Within r2SCAN meta-GGA, tetragonal Ca1 Sn2 Zn1 (space group P4/nmm, #129) is found to have a volume of the unit cell of 195.1 Å³ and a number of formula units Z of 2.

orthorhombic aluminum niobate (space group Pbcn, #60) was studied in DFT (PBEsol), where its volume of the unit cell (24 atoms) equals 240.5 Å³ and its volume per atom equals 10.02 Å³.

BaP3 (space group P21/c) was studied in DFT (PBEsol), where its volume of the unit cell (16 atoms) equals 386.7 Å³ and its volume per atom equals 24.17 Å³.

BaPb (space group Cmcm) was studied in PET-MAD-S 1.6 (machine-learned potential), where its volume of the unit cell (Z = 4) equals 336.8 Å³ and its volume per atom equals 42.10 Å³.

hexagonal Co6 Ge5 Pt1 Zr1 (space group P-6m2, #187) was studied in PET-OMat-S (machine-learned potential), where its volume of the unit cell equals 174.6 Å³, its number of formula units Z equals 1 and its volume per atom equals 13.43 Å³.

Within DFT (PBEsol), CsRbPtC2 (space group P3m1) is found to have a volume of the unit cell of 135.1 Å³, a number of formula units Z of 1 and a volume per atom of 27.02 Å³.

tetragonal Hf3 Rh2 Ta1 (space group P4/mmm, #123) was studied in DFT (PBEsol), where its volume of the unit cell equals 105.9 Å³ and its number of atoms in the cell equals 6.

tetragonal O6 Ru1 Sr2 Zr1 (space group I4/m, #87) was studied in DFT (PBEsol), where its volume of the unit cell (Z = 2) equals 256.5 Å³ and its volume per atom equals 12.82 Å³.

Within r2SCAN+rVV10, hexagonal Al1 Ni1 Zr1 (space group P-62m, #189) is found to have a volume of the unit cell of 141.6 Å³ and a number of atoms in the cell of 9.

Within r2SCAN meta-GGA, monoclinic Cu11 Ga1 La1 (space group C2/m, #12) is found to have a volume of the unit cell of 353.9 Å³ and a number of formula units Z of 2.

Within r2SCAN+rVV10, Na2ZnGe2Se6 (space group I4/mcm) is found to have a volume of the unit cell (44 atoms) of 1123 Å³.

Within vdW-DF3-opt1, Sr6SnSiNF (space group F-43m) is found to have a volume of the unit cell (Z = 4) of 1064 Å³.

In2AlGa3N6 (space group Pm) was studied in HSE06 hybrid DFT, where its volume of the unit cell (Z = 1) equals 149.2 Å³ and its volume per atom equals 12.44 Å³.

A15 Nb3Al (space group Pm-3n) was studied in HSE06+D3, where its volume of the unit cell equals 130.9 Å³ and its number of atoms in the cell equals 8.

tetragonal Al1 Ba1 Ca2 (space group P4/mmm, #123) was studied in r2SCAN+SOC, where its volume of the unit cell (Z = 1) equals 153.6 Å³ and its volume per atom equals 38.40 Å³.

Within r2SCAN+rVV10, C3H4EuN4O3 (space group P21/c) is found to have a volume of the unit cell of 686.4 Å³ and a number of atoms in the cell of 60.